First-principles data

formula & space group & theory & result \\
\hline
indium aluminum antimonide InAlSb$_2$ & P3m1, No. 156 & PET-OMAD-S (machine-learned potential) & unit-cell volume (4 atoms) 126.9 Å³; volume per atom 31.72 Å³ \\
Mg-Cd-Hf-Au compound Mg$_3$CdHf$_4$Au$_6$ & Pm, No. 6 & rVV10 & unit-cell volume (14 atoms) 293.6 Å³; volume per atom 20.97 Å³ \\
body-centered tetragonal indium & - & PET-MAD-S 1.6 (machine-learned potential) & unit-cell volume (2 atoms) 52.03 Å³; volume per atom 26.01 Å³ \\
MgSnN$_2$ (magnesium tin nitride) & P-4m2, No. 115 & PET-OMat-S (machine-learned potential) & unit-cell volume (Z = 1) 57.27 Å³ \\
WHfSi$_2$O$_8$ & Imm2, No. 44 & r2SCAN meta-GGA & unit-cell volume 234.4 Å³; number of atoms in the cell 24 \\
V-Pd-Pt compound V$_6$PdPt & Pm-3, No. 200 & OFR2 & unit-cell volume (8 atoms) 108.1 Å³ \\
indium gallium arsenide In$_3$GaAs$_4$ & Amm2, No. 38 & optPBE-vdW & unit-cell volume 481.6 Å³; number of formula units Z 2; volume per atom 30.10 Å³ \\
CdPbF6 & R-3 & SevenNet-l3i5 (machine-learned potential) & unit-cell volume (hexagonal axes, 24 atoms) 410.2 Å³; volume per atom 17.09 Å³ \\
Cu3Au-type Pt$_3$Sn & - & vdW-DF3-opt2 & unit-cell volume 65.57 Å³; number of atoms in the cell 4 \\
InAl5N6 & Cm & CHGNet 0.3.0 (machine-learned potential) & unit-cell volume 275.2 Å³; number of formula units Z 2; volume per atom 11.47 Å³ \\
copper titanium phosphide CuTiP$_2$ & P4/nmm, No. 129 & MS-B86bl & unit-cell volume (Z = 2) 108.3 Å³ \\
Pd8TeS & P-4 & PET-MAD-S 1.6 (machine-learned potential) & unit-cell volume 161.1 Å³; number of formula units Z 1 \\
Li-Ta-Ir-Al compound LiTaIrAl & F-43m, No. 216 & GGA-PBEsol & unit-cell volume (Z = 4) 227.8 Å³ \\
CO$_2$ (carbon dioxide) & C222$_1$, No. 20 & GGA-PBEsol & unit-cell volume 189.8 Å³; number of atoms in the cell 24; volume per atom 7.909 Å³ \\
Rh2S3 & Pbcn & B3LYP & unit-cell volume (20 atoms) 327.8 Å³ \\
Sc-Nb-Mn compound ScNb$_4$Mn$_5$ & P4/mmm, No. 123 & r2SCAN meta-GGA & unit-cell volume (10 atoms) 154.5 Å³ \\